Calculated properties

When orthorhombic SnCaO3 (at 600 kelvin) is calculated with DFT-r2SCAN, the κL,a is 3.4 W/m·K, the κph ∥ b is 3.5 W/m·K and the lattice thermal conductivity along the c axis is 3.5 W/m·K.
We ran DFT-r2SCAN on ZnMg3S4 [P-43m, #215] (at 600 kelvin) and found that its lattice thermal conductivity κL is 8.0 W/m·K, its κL (isotopically pure) is 8.2 W/m·K, its lattice thermal conductivity of a polycrystal with 100 nm grains is 5.2 W/m·K, its lattice heat diffusivity is 4.4 mm²/s, its ρc_v is 1.83 MJ/(m³ K) and its heat-capacity-weighted anharmonic linewidth-to-frequency ratio in percent is 2.1.